Calculated properties

At the r2SCAN level, CeNi5 (P6/mmm, #191) shows a bulk modulus K of 162 GPa.
According to r2SCAN, LaCrZr2N4 (Cmcm, #63) has a bulk modulus K of 196 GPa.
At the r2SCAN level, TiPd5In4 (P4/mmm, #123) shows a bulk modulus K of 138 GPa.
At the r2SCAN level, Pt8NiAg (P2/m, #10) (remark: doubtful) shows a bulk modulus K of 240 GPa.
At the r2SCAN level, V9Cr3Ni4 (P-42m) shows a bulk modulus K of 189 GPa.
According to SevenNet-l3i5 (machine-learned potential), Pt2Pd3Ni3 (Pmmm, #47) (with the lattice vectors of Fe2Pd3Ni3) has a bulk modulus K of 291 GPa.
According to SevenNet-0 (machine-learned potential), Ni4B (R-3m) has a bulk modulus K of 169 GPa.
At the r²SCAN+rVV10 level, Sn4TeSe4 (I4/m, #87) shows a bulk modulus K of 45 GPa.